DFT results

compound & symmetry & functional & result \\
\hline
GaAl2Bi3 & P3m1 & PBEsol & volume of the conventional unit cell 191.5 Å³; number of formula units Z 1 \\
Li3TaO4 & Pmn21 & r2SCAN & cell volume (16 atoms) 178.7 Å³ \\
NiAuCu2 & R3m & r2SCAN+rVV10 & unit cell volume (hexagonal axes) 154.4 Å³; number of formula units Z 3 \\
PtTi$_3$C$_2$ & #194 & r2SCAN & cell volume V 145.6 Å³; number of atoms in the cell 12 \\
In$_5$Se$_8$ & #216 & r2SCAN & cell volume V 1416 Å³; number of formula units Z 4; volume per atom 27.24 Å³ \\
LaCu2Al & P63/mmc & r2SCAN+D3(BJ)-ATM & volume of the conventional unit cell (Z = 2) 156.7 Å³; volume per atom 19.58 Å³ \\
Sr$_2$LiAsSe & #194 & r2SCAN+rVV10 & conventional cell volume (10 atoms) 262.6 Å³ \\
PtPdSi2 & Pmc21 & r2SCAN & unit cell volume 119.6 Å³; number of atoms in the cell 8 \\
AlInTe$_2$ & #166 & SevenNet-0 (machine-learned potential) & unit cell volume (hexagonal axes) 353.5 Å³; number of formula units Z 3 \\
Hf$_7$ZrSi$_8$ & #47 & PBEsol & cell volume (16 atoms) 272.8 Å³ \\
Ta$_2$Dy$_2$Pb$_3$BaO$_{12}$ & #146 & r2SCAN & unit cell volume (hexagonal axes) 1775 Å³; number of formula units Z 6; volume per atom 14.79 Å³ \\
LuNi4C & P6/mmm & r2SCAN & volume of the conventional unit cell 140.0 Å³; number of atoms in the cell 12 \\
AgNaTe & #216 & PBEsol & volume of the conventional unit cell 313.6 Å³; number of formula units Z 4 \\
BeCd6S7 & R3 & r2SCAN & unit-cell volume (hexagonal axes) 984.8 Å³; number of atoms in the cell 42 \\
SnSi$_3$ & #156 & r2SCAN & unit cell volume 93.83 Å³; number of formula units Z 1 \\
BiSb3Te3S3 & Cm & r2SCAN+rVV10 & unit cell volume 595.2 Å³; number of atoms in the cell 20 \\
SbI$_3$Cl$_8$ & #2 & PBE+D3(BJ) & unit-cell volume (12 atoms) 379.8 Å³ \\
SiSe$_2$ & #14 & SevenNet-0+D3(BJ) (machine-learned potential) & unit cell volume 630.1 Å³; number of formula units Z 8 \\
Fe$_4$SrSi$_2$P$_2$ & #139 & r2SCAN & volume of the unit cell 758.2 Å³; number of atoms in the cell 54 \\
PtLiCsS$_2$ & #69 & r2SCAN+rVV10 & cell volume V 934.4 Å³; number of atoms in the cell 40 \\
TlBaFe2Cl8 & C2/m & r2SCAN+U+rVV10 & conventional cell volume (Z = 2) 708.2 Å³; volume per atom 29.51 Å³ \\
TaN & I41md & PBEsol & unit-cell volume 85.24 Å³; number of atoms in the cell 8 \\
Ir$_6$Hf$_5$Mg & #71 & r2SCAN & unit-cell volume 407.3 Å³; number of formula units Z 2; volume per atom 16.97 Å³ \\
RbLiCdTe2 & I-4m2 & SCAN & cell volume (10 atoms) 324.1 Å³ \\
Hg$_2$Li & #139 & r2SCAN & volume of the unit cell 122.2 Å³; number of atoms in the cell 6; volume per atom 20.37 Å³ \\
SnZnAuZr & #47 & MS1 & unit cell volume 74.35 Å³; number of atoms in the cell 4; volume per atom 18.59 Å³ \\
ZrNI & #14 & r2SCAN+D3 & unit-cell volume 292.9 Å³; number of atoms in the cell 12 \\
In3PAs2 & I-4m2 & PBEsol & unit cell volume 326.8 Å³; number of formula units Z 2 \\
cubic HfPbO$_3$ & - & PBEsol & conventional cell volume 70.21 Å³; number of formula units Z 1 \\
Ti4CO & P2/m & HSEsol & volume of the unit cell 72.62 Å³; number of atoms in the cell 6 \\
SnPb$_2$I$_6$ & #166 & vdW-DF3-opt1 & unit cell volume (hexagonal axes, Z = 3) 1096 Å³ \\
Mn$_{20}$W$_3$C$_6$ & #225 & PBE & conventional cell volume 1162 Å³; number of formula units Z 4 \\